Simulation summary

With PET-OMat-S (machine-learned potential), we obtain for hexagonal lithium zinc antimonide in No. 186 a unit cell volume of 124.4 Å³, a number of atoms in the cell of 6 and a volume per atom of 20.74 Å³.
Calculations on CaF2 (calcium fluoride) in No. 136 with PBEsol+D3 yield a volume of the conventional unit cell (6 atoms) of 92.46 Å³.